According to DFT (PBEsol), In2GaScN4 in I-4 has a volume of the unit cell (16 atoms) of 224.8 Å³ and a volume per atom of 14.05 Å³.
According to r2SCAN+U, Na2MnCl4 in Pbam has a cell volume of 316.4 Å³, a number of atoms in the cell of 14 and a volume per atom of 22.60 Å³.
At the r2SCAN+D3(BJ) level, Ge2H6O2S in Cmcm shows a conventional cell volume (44 atoms) of 611.6 Å³.
At the r2SCAN+D3(BJ) level, Ca3Ag3PAs2 in P-6 shows a cell volume (Z = 1) of 183.4 Å³.
At the DFT (r2SCAN) level, In8Bi7P in Imm2 shows a cell volume (32 atoms) of 1242 Å³.
According to vdW-DF-cx, 1T-HfSe2 in P-3m1 has a cell volume V of 73.02 Å³ and a number of formula units Z of 1.
At the DFT (r2SCAN) level, CuNiO₄V in Cmcm shows a volume of the conventional unit cell of 297.1 Å³, a number of formula units Z of 4 and a volume per atom of 10.61 Å³.
At the DFT (r2SCAN) level, Nb6MoSn in Pm-3 shows a conventional cell volume of 144.8 Å³, a number of formula units Z of 1 and a volume per atom of 18.11 Å³.
At the r2SCAN+U level, BaCo(PO4)2 in C2/m shows a cell volume of 304.8 Å³, a number of atoms in the cell of 24 and a volume per atom of 12.70 Å³.
According to PET-MAD-S 1.6+D3(BJ) (machine-learned potential), SSeW in R3m has a volume of the unit cell (hexagonal axes) of 172.5 Å³, a number of atoms in the cell of 9 and a volume per atom of 19.16 Å³.
At the hybrid DFT (HSE06) level, BGa₂In₂N₅ in I4̄m2 shows a conventional cell volume of 230.8 Å³ and a number of atoms in the cell of 20.
According to r2SCAN+rVV10, C13H8Cu2N2O5 in C2/c has a unit-cell volume (120 atoms) of 1334 Å³ and a volume per atom of 11.12 Å³.
At the DFT (r2SCAN) level, Th2ZrPt3Sn3 in P3m1 shows a conventional cell volume (9 atoms) of 221.8 Å³.
At the DFT (r2SCAN) level, LuPb₃ in Pm3̄m shows a volume of the unit cell of 112.4 Å³ and a number of formula units Z of 1.
At the DFT (PBEsol) level, GaPRu₂ in P2₁ shows a unit cell volume of 107.6 Å³ and a number of atoms in the cell of 8.
At the PBE+U level, Mg2CoV2O8 in Cmce shows a volume of the unit cell (52 atoms) of 595.9 Å³.